Q: What does PBEsol give for SrZn2P2 in C2/m, No. 12?
A: The conventional cell volume (Z = 2) is 198.8 Å³ and the volume per atom is 19.88 Å³.

Q: What does LDA give for SbGaN2 in P3m1, No. 156?
A: The conventional cell volume is 60.75 Å³ and the number of atoms in the cell is 4.

Q: What does PBEsol give for B1 holmium monophosphide (remark: not the ground state)?
A: The conventional cell volume is 170.5 Å³ and the number of atoms in the cell is 8.

Q: What does r2SCAN give for double perovskite Cs2InSbBr6?
A: The conventional cell volume (40 atoms) is 1589 Å³ and the volume per atom is 39.73 Å³.

Task: estimate the HSE06+D3 result for Bi15Po2O16Cl15 in P4mm, No. 99.
Answer: conventional cell volume 884.2 Å³ and number of formula units Z 1

Task: estimate the PET-MAD-S 1.6 (machine-learned potential) result for zinc-blende InSb in F-43m.
Answer: conventional cell volume (Z = 4) 279.8 Å³

Q: What does r²SCAN+rVV10 give for VIrGa in P-62m?
A: The conventional cell volume (9 atoms) is 124.6 Å³.

Q: What does vdW-DF-cx give for BaSb in P-62m, No. 189?
A: The conventional cell volume is 505.7 Å³ and the number of atoms in the cell is 12.

Task: estimate the HSE06 result for KNa2P9 in P1, No. 1.
Answer: conventional cell volume 632.4 Å³ and number of atoms in the cell 24

Task: estimate the r²SCAN+rVV10 result for Cs2ThI6 in Fm-3m, No. 225.
Answer: conventional cell volume (36 atoms) 1704 Å³

Q: What does r2SCAN give for γ-MoC in P-6m2?
A: The conventional cell volume is 20.72 Å³ and the number of atoms in the cell is 2.

Q: What does vdW-DF3-opt2 give for double perovskite Sr2CoNbO6 in Fm-3m, No. 225?
A: The conventional cell volume (40 atoms) is 467.8 Å³.

Task: estimate the r2SCAN result for barium disulfate in C2, No. 5.
Answer: conventional cell volume 283.2 Å³ and number of formula units Z 2

Task: estimate the PBEsol result for PbZn2HgSe2Te2 in Cm, No. 8.
Answer: conventional cell volume (16 atoms) 459.9 Å³

Q: What does r2SCAN give for Ba3Zn2In3 in Cmcm, No. 63?
A: The conventional cell volume is 1044 Å³ and the number of formula units Z is 4.

Task: estimate the r²SCAN+rVV10 result for RuNb2O7 in C2/c, No. 15.
Answer: conventional cell volume (Z = 4) 457.2 Å³